Computed values

Formula & Symmetry & Case & Method & Result \\
\hline
Ba$_2$Sc$_8$Ni$_7$Sb$_8$S$_2$ & P$\bar{4}$m2, tetragonal & - & GGA-PBEsol & density 6.23 g/cm³; energy above competing phases 28 meV/atom; states at Fermi level 0.10 per eV per atom \\
marcasite-type FeP2 & Pnnm & (010) surface, ending in P over Fe & r²SCAN & filled surface states above valence top 0.49 eV; tensile surface stress averaged over directions 1.4 N/m \\